Simulation summary

Task: estimate the r²SCAN result for monoclinic lanthanum orthotantalate in P2₁/c.
Answer: unit cell volume 327.8 Å³ and number of formula units Z 4

Task: estimate the r2SCAN+rVV10 result for Mo2CoAs3 in P63/mmc.
Answer: unit cell volume (Z = 4) 363.8 Å³

Task: estimate the PET-OMat-S (machine-learned potential) result for Ag4Cd2Si2SeS7 in Pm.
Answer: unit cell volume 371.6 Å³, number of formula units Z 1 and volume per atom 23.22 Å³

Q: What does PBEsol give for NbCr₃C₂N₂ in C2/m?
A: The unit cell volume (16 atoms) is 140.2 Å³.

Q: What does r2SCAN+rVV10 give for Y₅Ru₄Ni in P4/mmm?
A: The unit cell volume (Z = 1) is 192.0 Å³ and the volume per atom is 19.20 Å³.

Q: What does LDA give for BaMgCu₂ in R-3m?
A: The unit cell volume (hexagonal axes, Z = 3) is 275.0 Å³ and the volume per atom is 22.91 Å³.

Q: What does r²SCAN give for IrNi₂Pd₃ in Amm2?
A: The unit cell volume (Z = 2) is 164.0 Å³ and the volume per atom is 13.66 Å³.

Task: estimate the HSE06 result for TaPt in Pmma.
Answer: unit cell volume 64.37 Å³ and number of atoms in the cell 4

Q: What does PBE give for O3-NaRhO₂?
A: The unit cell volume (hexagonal axes, 12 atoms) is 135.4 Å³ and the volume per atom is 11.28 Å³.

Task: estimate the r²SCAN result for PtPb2 in I4/mcm.
Answer: unit cell volume 286.1 Å³ and number of atoms in the cell 12

Task: estimate the r²SCAN result for MnFe₆Ga in P-6m2.
Answer: unit cell volume (Z = 1) 97.04 Å³

Q: What does PBEsol give for Ti₃Ta₂Al₁₁ in P4mm?
A: The unit cell volume is 250.0 Å³ and the number of formula units Z is 1.

Q: What does r2SCAN+rVV10 give for Ra₂AsCl in R-3m?
A: The unit cell volume (hexagonal axes) is 470.9 Å³, the number of formula units Z is 3 and the volume per atom is 39.24 Å³.

Q: What does rVV10 give for TiCoSn in F-43m?
A: The unit cell volume (12 atoms) is 214.4 Å³.

Q: What does PBEsol give for disodium tungstate (Na₂WO₄) in I-42m?
A: The unit cell volume is 266.6 Å³ and the number of formula units Z is 2.

Q: What does PW91 give for body-centered cubic elemental rubidium?
A: The unit cell volume (2 atoms) is 181.2 Å³.